DFT results

## Pt<sub>5</sub>MnAs (#123)
DFT-r2SCAN results
mean Bader charge (Mn): 1.16 e
mean Bader charge (Pt): -0.32 e
mean Bader charge (As): 0.44 e

## GaAuBr<sub>5</sub> (#15)
r2SCAN+rVV10 results
mean Bader charge (Au): 0.46 e
mean Bader charge (Ga): 1.39 e
mean Bader charge (Br): -0.37 e

## Bi<sub>2</sub>RhHo<sub>6</sub> (#189)
r2SCAN+rVV10 results
mean Bader charge (Ho): 1.13 e
mean Bader charge (Rh): -2.90 e
mean Bader charge (Bi): -1.96 e

## C<sub>18</sub>H<sub>12</sub>BrNO<sub>3</sub> (#1)
r2SCAN+rVV10 results
mean Bader charge (C): 0.04 e
mean Bader charge (H): 0.07 e
mean Bader charge (O): -0.70 e
mean Bader charge (N): 0.49 e
mean Bader charge (Br): -0.05 e

## Ti<sub>4</sub>LaS<sub>8</sub> (#166)
DFT-r2SCAN results
mean Bader charge (La): 1.94 e
mean Bader charge (Ti): 1.77 e
mean Bader charge (S): -1.13 e

## InZnPtNi (#216)
DFT-r2SCAN results
mean Bader charge (Ni): -0.10 e
mean Bader charge (Pt): -1.11 e
mean Bader charge (Zn): 0.48 e
mean Bader charge (In): 0.73 e

## ZnCuAgSiTe<sub>4</sub> (#82)
r2SCAN+rVV10 results
mean Bader charge (Ag): 0.10 e
mean Bader charge (Cu): 0.21 e
mean Bader charge (Zn): 0.59 e
mean Bader charge (Si): 0.83 e
mean Bader charge (Te): -0.43 e

## C<sub>15</sub>H<sub>30</sub>O<sub>4</sub> (#1)
r2SCAN+rVV10 results
mean Bader charge (C): 0.13 e
mean Bader charge (H): 0.09 e
mean Bader charge (O): -1.19 e

## Ni<sub>3</sub>CoNb<sub>2</sub> (#194)
DFT-r2SCAN results
mean Bader charge (Nb): 0.97 e
mean Bader charge (Co): -0.37 e
mean Bader charge (Ni): -0.53 e

## AlIn<sub>3</sub>La<sub>3</sub> (#12)
DFT-r2SCAN results
mean Bader charge (La): 1.29 e
mean Bader charge (In): -1.25 e
mean Bader charge (Al): -0.12 e

## Ra<sub>4</sub>TeSe<sub>3</sub> (#47)
r2SCAN+rVV10 results
mean Bader charge (Ra): 1.46 e
mean Bader charge (Te): -1.42 e
mean Bader charge (Se): -1.48 e

## C<sub>16</sub>H<sub>20</sub>O<sub>2</sub>P<sub>2</sub> (#14)
r2SCAN+rVV10 results
mean Bader charge (C): -0.04 e
mean Bader charge (H): 0.02 e
mean Bader charge (P): 1.27 e
mean Bader charge (O): -1.17 e

## Au<sub>6</sub>AgPd<sub>5</sub> (#65)
DFT-r2SCAN results
mean Bader charge (Pd): 0.06 e
mean Bader charge (Ag): 0.27 e
mean Bader charge (Au): -0.09 e

## Y3HfAl8 (R3m)
DFT-r2SCAN results
mean Bader charge (Y): 1.38 e
mean Bader charge (Hf): 0.86 e
mean Bader charge (Al): -0.63 e

## Na<sub>2</sub>Co(SeO<sub>4</sub>)<sub>2</sub>·2H<sub>2</sub>O (#2)
r2SCAN+U results
mean Bader charge (Na): 0.91 e
mean Bader charge (Co): 1.49 e
mean Bader charge (H): 0.65 e
mean Bader charge (Se): 2.96 e
mean Bader charge (O): -1.18 e

## Fe<sub>3</sub>Mg<sub>2</sub>O<sub>8</sub> (#12)
r2SCAN+U results
mean Bader charge (Mg): 1.77 e
mean Bader charge (Fe): 1.96 e
mean Bader charge (O): -1.18 e

## C<sub>12</sub>H<sub>12</sub>N<sub>4</sub> (#14)
r2SCAN+rVV10 results
mean Bader charge (C): 0.21 e
mean Bader charge (H): 0.04 e
mean Bader charge (N): -0.74 e

## CaAu10Bi (Pmmm)
DFT-r2SCAN results
mean Bader charge (Ca): 1.55 e
mean Bader charge (Au): -0.22 e
mean Bader charge (Bi): 0.63 e

## SnSb<sub>7</sub> (#6)
r2SCAN+rVV10 results
mean Bader charge (Sn): 0.28 e
mean Bader charge (Sb): -0.04 e

## C<sub>6</sub>H<sub>5</sub>K<sub>2</sub>NaO<sub>7</sub> (#2)
r2SCAN+rVV10 results
mean Bader charge (K): 0.88 e
mean Bader charge (Na): 0.89 e
mean Bader charge (H): 0.16 e
mean Bader charge (C): 0.94 e
mean Bader charge (O): -1.30 e

## V<sub>6</sub>YGe<sub>6</sub> (#71)
DFT-r2SCAN results
mean Bader charge (Y): 1.60 e
mean Bader charge (V): 0.67 e
mean Bader charge (Ge): -0.93 e

## Cu<sub>7</sub>Y<sub>2</sub> (#166)
DFT-r2SCAN results
mean Bader charge (Y): 1.62 e
mean Bader charge (Cu): -0.46 e

## CaCuP2 (Cmcm)
DFT-r2SCAN results
mean Bader charge (Ca): 1.44 e
mean Bader charge (Cu): 0.14 e
mean Bader charge (P): -0.79 e

## Ba2RuN3 (Cmce)
DFT-r2SCAN results
mean Bader charge (Ba): 1.38 e
mean Bader charge (Ru): 1.27 e
mean Bader charge (N): -1.34 e

## Mg4Pd3Sn8 (P-4m2)
DFT-r2SCAN results
mean Bader charge (Mg): 1.56 e
mean Bader charge (Pd): -1.24 e
mean Bader charge (Sn): -0.31 e

## La3ScS6 (Pnnm)
DFT-r2SCAN results
mean Bader charge (La): 1.92 e
mean Bader charge (Sc): 1.89 e
mean Bader charge (S): -1.28 e

## LaTa3O9 (Pnma)
DFT-r2SCAN results
mean Bader charge (La): 2.26 e
mean Bader charge (Ta): 3.05 e
mean Bader charge (O): -1.27 e

## ZnAuZrMg (#216)
DFT-r2SCAN results
mean Bader charge (Mg): 1.58 e
mean Bader charge (Zr): 1.51 e
mean Bader charge (Au): -2.17 e
mean Bader charge (Zn): -0.92 e

## intermetallic Y3MnGa3 (C2/m, monoclinic)
DFT-r2SCAN results
mean Bader charge (Y): 1.56 e
mean Bader charge (Mn): -0.15 e
mean Bader charge (Ga): -1.51 e

## MnTlLi<sub>2</sub>Cl<sub>6</sub> (#2)
r2SCAN+U+rVV10 results
mean Bader charge (Li): 0.91 e
mean Bader charge (Tl): 0.81 e
mean Bader charge (Mn): 1.61 e
mean Bader charge (Cl): -0.71 e

## Au5In4Ga (P1)
DFT-r2SCAN results
mean Bader charge (Au): -0.70 e
mean Bader charge (In): 0.73 e
mean Bader charge (Ga): 0.59 e

## intermetallic Sc4Pd2ZnGa (R-3m, rhombohedral)
DFT-r2SCAN results
mean Bader charge (Sc): 1.54 e
mean Bader charge (Pd): -1.86 e
mean Bader charge (Zn): -1.12 e
mean Bader charge (Ga): -1.33 e